First-principles data

- SrLa (P-6m2): DFT (LDA) cell volume V 78.13 Å³, number of formula units Z 1
- Sr2Ru2P2N (C2/m): DFT (r2SCAN) cell volume V 260.1 Å³, number of formula units Z 2, volume per atom 18.58 Å³
- Zr3WN6 (Cmc21): DFT (r2SCAN) cell volume V (Z = 4) 500.0 Å³
- La3Tl4Sn2 (C2/m): DFT (r2SCAN) cell volume V (Z = 2) 553.1 Å³
- RhIr8Pt (P4/m): DFT (r2SCAN) cell volume V 142.5 Å³, number of formula units Z 1, volume per atom 14.25 Å³
- BaCu2Ga2 (C2/m): DFT (r2SCAN) cell volume V (10 atoms) 223.8 Å³
- ZrSiO4 (P21212): MACE-MPA-0 (machine-learned potential) cell volume V 123.1 Å³, number of formula units Z 2
- LaFeC (P42/mmc): DFT (r2SCAN) cell volume V (Z = 2) 110.8 Å³
- Ra2Mg4Se3S3 (C2): hybrid DFT (HSE06) cell volume V 610.3 Å³, number of atoms in the cell 24
- rhombohedral Sb (R-3m): DFT (LDA) cell volume V (hexagonal axes) 178.2 Å³, number of atoms in the cell 6
- CaPdGa2Si (I4mm): DFT (PBEsol) cell volume V 182.3 Å³, number of atoms in the cell 10
- CCl3F3Ge (C2/m): r2SCAN+rVV10+SOC cell volume V 671.5 Å³, number of formula units Z 4, volume per atom 20.98 Å³
- BaGeO3 (P-1): DFT (r2SCAN) cell volume V 517.8 Å³, number of atoms in the cell 30
- Ag3Te (Pm-3m): DFT (PBEsol) cell volume V (4 atoms) 76.57 Å³
- FeCo2Ir (P4/mmm): DFT (r2SCAN) cell volume V (Z = 1) 49.52 Å³
- CSiO4 (P63): DFT (PBEsol) cell volume V 139.3 Å³, number of formula units Z 2, volume per atom 11.60 Å³
- Na4CdTl3 (P-4m2): DFT (PBEsol) cell volume V (Z = 1) 203.3 Å³
- In2Ga2As3Sb (Pm): PBEsol+D3(BJ) cell volume V 207.2 Å³, number of formula units Z 1
- TiVC2 (P4/mmm): SevenNet-l3i5 (machine-learned potential) cell volume V 38.22 Å³, number of formula units Z 1
- Ba2GeNAs (P21/m): hybrid DFT (HSE06) cell volume V 267.6 Å³, number of formula units Z 2
- RuSi2 (Fm-3m): LAK cell volume V 181.6 Å³, number of formula units Z 4
- MoRu2Al (Fm-3m): DFT (r2SCAN) cell volume V 225.2 Å³, number of formula units Z 4
- Ba2CuAg (Amm2): DFT (r2SCAN) cell volume V (Z = 2) 277.3 Å³, volume per atom 34.66 Å³
- CdHg3Sn4Se4 (P3m1): hybrid DFT (HSE06) cell volume V 342.3 Å³, number of formula units Z 1